1. ScAs(100)/YCu$_{5}$(10-10) interface: r2SCAN+rVV10 work of separation 1.76 J/m2, smallest cross-interface atomic separation 2.74 angstrom, work function of ScAs minus that of YCu$_{5}$ 0.90 eV